First-principles data

CaNiSn in Pnma, orthorhombic | r2SCAN | unscreened intraband plasma energy: 3.72 eV | lowest of the three principal unscreened plasma energies: 3.11 eV | position of the lowest plasmon resonance: 12.99 eV | opaque-surface solar absorptance α_sol: 44 % | visible transmittance T_vis at a film thickness of 10 nm: 34 % | hyperbolic bandwidth: 0.00 eV
AgCr2Te4 in Fd-3m, cubic | r2SCAN+rVV10 | unscreened intraband plasma energy: 2.68 eV | position of the lowest plasmon resonance: 16.66 eV | opaque-surface solar absorptance α_sol: 63 % | visible transmittance T_vis at a film thickness of 10 nm: 44 % | average interband ε₂ between 800 and 2500 nm: 12
Sr3Pd4Sn4 in Immm | r2SCAN | unscreened intraband plasma energy: 3.86 eV | lowest of the three principal unscreened plasma energies: 2.41 eV | position of the lowest plasmon resonance: 11.44 eV | negative of the ratio of the real to the imaginary part of the permittivity at 633 nm: 0.71 | opaque-surface solar absorptance α_sol: 41 %
Pt2InSi2 in C2/m | r2SCAN | unscreened intraband plasma energy: 4.92 eV | lowest of the three principal unscreened plasma energies: 4.50 eV | position of the lowest plasmon resonance: 17.94 eV | opaque-surface solar absorptance α_sol: 47 % | visible transmittance T_vis at a film thickness of 10 nm: 20 % | hyperbolic bandwidth: 0.00 eV
La6As2SeS3 in C2/m, monoclinic | r2SCAN+rVV10 | unscreened intraband plasma energy: 3.82 eV | lowest of the three principal unscreened plasma energies: 3.66 eV | position of the lowest plasmon resonance: 1.72 eV | transparency window width above the plasmon energy: 0.00 eV | opaque-surface solar absorptance α_sol: 52 % | visible transmittance T_vis at a film thickness of 10 nm: 74 %
Ca3GaAlGe2 in Imm2 | r2SCAN | unscreened intraband plasma energy: 2.66 eV | lowest of the three principal unscreened plasma energies: 1.07 eV | position of the lowest plasmon resonance: 0.73 eV | interband absorption onset energy: 0.75 eV | transparency window width above the plasmon energy: 0.01 eV | opaque-surface solar absorptance α_sol: 58 %
Pd5Cu2Ag5 in C2/m, monoclinic | r2SCAN | unscreened intraband plasma energy: 5.84 eV | lowest of the three principal unscreened plasma energies: 5.55 eV | negative of the ratio of the real to the imaginary part of the permittivity at 633 nm: 0.42 | opaque-surface solar absorptance α_sol: 36 % | visible transmittance T_vis at a film thickness of 10 nm: 30 % | hyperbolic bandwidth: 0.00 eV
ThIrGa in P-62m | r2SCAN | unscreened intraband plasma energy: 3.24 eV | lowest of the three principal unscreened plasma energies: 2.99 eV | position of the lowest plasmon resonance: 15.21 eV | opaque-surface solar absorptance α_sol: 44 % | visible transmittance T_vis at a film thickness of 10 nm: 26 % | hyperbolic bandwidth: 0.00 eV
Sc3Pd5Zn in P6_3/mcm, hexagonal | r2SCAN | unscreened intraband plasma energy: 4.64 eV | lowest of the three principal unscreened plasma energies: 4.52 eV | position of the lowest plasmon resonance: 11.01 eV | opaque-surface solar absorptance α_sol: 39 % | visible transmittance T_vis at a film thickness of 10 nm: 36 % | hyperbolic bandwidth: 0.00 eV
HfVCr in Imma | r2SCAN | unscreened intraband plasma energy: 3.07 eV | position of the lowest plasmon resonance: 9.07 eV | negative of the ratio of the real to the imaginary part of the permittivity at 633 nm: 0.22 | opaque-surface solar absorptance α_sol: 39 % | visible transmittance T_vis at a film thickness of 10 nm: 17 % | average interband ε₂ between 800 and 2500 nm: 40
MoIr2 in Pnma, orthorhombic | r2SCAN | unscreened intraband plasma energy: 3.91 eV | lowest of the three principal unscreened plasma energies: 3.54 eV | position of the lowest plasmon resonance: 12.81 eV | opaque-surface solar absorptance α_sol: 36 % | visible transmittance T_vis at a film thickness of 10 nm: 9 % | hyperbolic bandwidth: 0.00 eV
Ba2PdAl4Si3 in P-4m2, tetragonal | r2SCAN | unscreened intraband plasma energy: 3.27 eV | lowest of the three principal unscreened plasma energies: 1.39 eV | position of the lowest plasmon resonance: 12.62 eV | opaque-surface solar absorptance α_sol: 43 % | visible transmittance T_vis at a film thickness of 10 nm: 26 % | hyperbolic bandwidth: 0.00 eV